At the DFT (r2SCAN) level, the (0001) surface of Zr2SnN (P63/mmc) (remark: on the Zr side of (0001), next to Zr) shows an E_ads(dissociated H2O, adjacent fragments, r2SCAN) of -3.84 eV.